crystal, symmetry, functional, result
Y2LaCaSb4, P2/m, r2SCAN+rVV10, worst-axis ρ_0λ 42.8 ×10⁻¹⁶ Ω m²
GaPd4MgSc2, R-3m, r²SCAN, nearest-neighbour bond length d(Sc–Pd) 2.71 angstrom; nearest-neighbour bond length d(Pd–Ga) 2.74 angstrom; nearest-neighbour bond length d(Mg–Pd) 2.78 angstrom
Ga2Ti5Te2, Cmce, r²SCAN, shortest Ga–Ga bond length 2.56 angstrom; nearest-neighbour bond length d(Ti–Ga) 2.63 angstrom; nearest-neighbour bond length d(Ti–Te) 2.80 angstrom
cubic scandium nitride, -, r²SCAN, temperature derivative of the valence band maximum energy at room temperature without thermal expansion -0.09 meV/K; zero-point renormalization of the valence band maximum at fixed lattice parameters 28 meV; VBM renormalization at room temperature without thermal expansion 10 meV